Ti3Tc2Sn (P-3m1) / DFT-PBEsol / mean atomic volume 15.6 Å3/atom
Ca2TeO5 (P2_1/c) / r2SCAN with spin–orbit coupling / energy separation of the spin-split valence bands 0.00 meV / linear-in-k valence-band spin-splitting parameter 0.00 eV Å / spin-orbit-induced spin splitting in the conduction band 0.00 meV / spin-splitting coefficient α for conduction electrons 0.00 eV Å